DFT results

## orthorhombic Na<sub>2</sub>Mn<sub>2</sub>GeO<sub>5</sub> (Pnma, #62), (100)-oriented surface
r2SCAN results
surface energy: 0.2 J/m2

## trigonal V<sub>2</sub>Mn<sub>3</sub>Ga (P-3m1, #164), (10-13)-oriented surface
r2SCAN results
surface energy: 2.0 J/m2

## monoclinic Rb<sub>6</sub>PdGe<sub>4</sub>Cl<sub>24</sub> (Cm, #8), (001)-oriented surface
r²SCAN+rVV10 results
surface energy: 0.1 J/m2

## Zr3As2 (Pnma), (100) surface
r2SCAN results
surface energy: 1.6 J/m2

## tetragonal Sr<sub>2</sub>MnO<sub>3</sub>F (P4/nmm, #129), (100)-oriented surface, 9.5 Å film
PBEsol results
remark: not the ground state
surface energy: 0.8 J/m2

## hexagonal calcium selenide (P6<sub>3</sub>/mmc, #194), (10-10)-oriented surface
r2SCAN results
surface energy: 0.6 J/m2

## Ni4RhIn (P3m1), (0001) surface
r2SCAN results
surface energy: 1.6 J/m2

## monoclinic Fe<sub>3</sub>Pt<sub>2</sub>Ni (C2/m, #12), (010)-oriented surface, 7.9 Å film
EAM (force field) results
surface energy: 2.6 J/m2

## tetragonal HgAs<sub>2</sub> (P4<sub>3</sub>2<sub>1</sub>2, #96), (201)-oriented surface
r2SCAN results
surface energy: 0.4 J/m2

## Sr2GaSbO6 (I4/m), (211) surface
r²SCAN+rVV10 results
remark: may be polar
surface energy: 1.7 J/m2

## trigonal ordered Ba<sub>0.5</sub>Sr<sub>0.5</sub>PdP (P-3m1, #164), (11-20)-oriented surface, 6.2 Å film
HISS results
remark: doubtful: it includes the strain energy of another functional's geometry
surface energy: 0.9 J/m2

## tetragonal SrRh<sub>2</sub>Ga<sub>2</sub> (I4/mmm, #139), (100)-oriented surface, 6.5 Å film
PBEsol results
surface energy: 1.5 J/m2

## Ti2CoPd5 (I4/mmm), (101) surface
r2SCAN results
surface energy: 1.8 J/m2

## LiNbO3-type FeInO3 (R3c), (0001) surface
r2SCAN results
remark: may be polar
surface energy: 1.3 J/m2

## CsCl-type ScPt, (111)-oriented surface, a half layer of Pt termination above Sc
r2SCAN results
surface energy: 1.5 J/m2

## tetragonal Ag<sub>2</sub>CuSbSe<sub>4</sub> (I-42m, #121), (100)-oriented surface, 11.5 Å film
HSE06 results
remark: doubtful: it includes the strain energy of another functional's geometry
surface energy: 0.5 J/m2